DFT results

RbIn2PuI6 (rubidium indium plutonium iodide) in R3 by r2SCAN+rVV10 -> magnitude of m_s(Pu) with SOC 4.77 μ_B
Ta2Fe3Si (tantalum iron silicide) in P6_3/mmc by r²SCAN -> magnitude of m_s(Fe) with SOC 2.12 μ_B
La2TiPd4Sb3 (lanthanum titanium palladium antimonide) in P-4m2 by r²SCAN -> magnitude of m_s(Ti) with SOC 0.80 μ_B, total spin magnetic moment with spin-orbit coupling 1.15 μB per formula unit
LiUTa2N4 (lithium uranium tantalum nitride) in P2/m by r²SCAN -> magnitude of m_s(U) with SOC 0.71 μ_B
RbNpN2 in C2/m by r²SCAN -> magnitude of m_s(Np) with SOC 1.58 μ_B, total spin magnetic moment with spin-orbit coupling 1.89 μB per formula unit
Fe-Pd-Pt compound Fe2Pd5Pt5 in C2/m by r²SCAN -> magnitude of m_s(Fe) with SOC 3.53 μ_B, magnitude of m_s(Pd) with SOC 0.29 μ_B, magnitude of m_s(Pt) with SOC 0.35 μ_B, total spin magnetic moment with spin-orbit coupling 9.93 μB per formula unit
LiBi2RuO6 in P21/c by r²SCAN -> magnitude of m_s(Ru) with SOC 1.43 μ_B
Tl3PbNi2F9 (thallium lead nickel fluoride) in P-3m1 by r2SCAN+U -> magnitude of m_s(Ni) with SOC 1.73 μ_B
KGaUBr6 (potassium gallium uranium bromide) in P-31c by r2SCAN+U -> magnitude of m_s(U) with SOC 1.86 μ_B, total spin magnetic moment with spin-orbit coupling 1.90 μB per formula unit
PdPt7Cu4 in P-3m1 by r²SCAN -> magnitude of m_s(Pd) with SOC 0.23 μ_B, total spin magnetic moment with spin-orbit coupling 0.36 μB per formula unit
Fe-Rh-Ir compound FeRhIr4 in Pmmm by r²SCAN -> magnitude of m_s(Fe) with SOC 3.03 μ_B, total spin magnetic moment with spin-orbit coupling 2.59 μB per formula unit
KIr2F11 (potassium iridium fluoride) in I4/mcm by r²SCAN -> magnitude of m_s(Ir) with SOC 0.74 μ_B
Na2PbPaCl8 in P2/m by r2SCAN+rVV10 -> magnitude of m_s(Pa) with SOC 0.86 μ_B, total spin magnetic moment with spin-orbit coupling 0.93 μB per formula unit
YbRuB4 (ytterbium ruthenium boride) in Pbam by r²SCAN -> magnitude of m_s(Yb) with SOC 0.27 μ_B
Cs2LiCmAt6 in Fm-3m by r2SCAN+rVV10 -> magnitude of the Cm spin magnetic moment with spin-orbit coupling 6.67 μ_B
FrNp2F8 (francium neptunium fluoride) in C2/m by r2SCAN+U -> magnitude of m_s(Np) with SOC 2.96 μ_B, total spin magnetic moment with spin-orbit coupling 6.74 μB per formula unit
CoNi3Ir2 in Fddd by r²SCAN -> magnitude of m_s(Co) with SOC 1.92 μ_B, magnitude of m_s(Ir) with SOC 0.52 μ_B, total spin magnetic moment with spin-orbit coupling 5.11 μB per formula unit
CrFe3Ir4 in I4/mmm by r²SCAN -> magnitude of m_s(Cr) with SOC 2.51 μ_B, magnitude of m_s(Fe) with SOC 3.12 μ_B, magnitude of m_s(Ir) with SOC 0.19 μ_B, total spin magnetic moment with spin-orbit coupling 1.13 μB per formula unit
TlBaMnBr5 (thallium barium manganese bromide) in C2/c by r2SCAN+U+rVV10 -> magnitude of m_s(Mn) with SOC 4.43 μ_B
Rb2OsBr2Cl4 in Fmmm by r2SCAN+rVV10 -> magnitude of m_s(Os) with SOC 1.08 μ_B
LiWP2O7 in P2_1 by r2SCAN+U -> magnitude of m_s(W) with SOC 1.50 μ_B, total spin magnetic moment with spin-orbit coupling 2.96 μB per formula unit
NaGdCoWO6 in P21 by r2SCAN+U -> magnitude of m_s(Gd) with SOC 6.83 μ_B, magnitude of m_s(Co) with SOC 2.61 μ_B
K2NpI2Cl4 in I4/mmm by r2SCAN+U -> magnitude of m_s(Np) with SOC 2.74 μ_B
FrCr5Te8 (francium chromium telluride) in C2/m by r2SCAN+rVV10 -> magnitude of m_s(Cr) with SOC 3.22 μ_B, magnitude of m_s(Te) with SOC 0.18 μ_B, total spin magnetic moment with spin-orbit coupling 15.19 μB per formula unit